We ran r2SCAN+rVV10 with independent particles and HSE06's gap, at 589 nm on Cs2Mg3Te4 (cesium magnesium telluride) (Ibam) and found that its Δn at 589 nm (for hν < direct Eg) is 0.004 and its refractive index at 589 nm (for photon energies below the direct gap) is 2.30.